Computed values

Co<sub>4</sub>LaCaGe<sub>4</sub> (space group P4/mmm) by r2SCAN meta-GGA => D(E) averaged from about 0.4 eV below to about 0.4 eV above E<sub>F</sub> 0.632 states/eV per atom
Al<sub>2</sub>Ta<sub>4</sub>CN (space group P-3m1) by r2SCAN meta-GGA => D(E) averaged from about 0.4 eV below to about 0.4 eV above E<sub>F</sub> 0.285 states/eV per atom
HfTi2N3 (space group P-1) by r2SCAN meta-GGA => D(E) averaged from about 0.4 eV below to about 0.4 eV above E<sub>F</sub> 0.410 states/eV per atom
IrTa<sub>7</sub> (space group Pm-3), neutral Ir monovacancy (V<sub>Ir</sub>), 32-atom cell by r2SCAN+SOC => D(E) averaged from about 0.4 eV below to about 0.4 eV above E<sub>F</sub> 0.900 states/eV per atom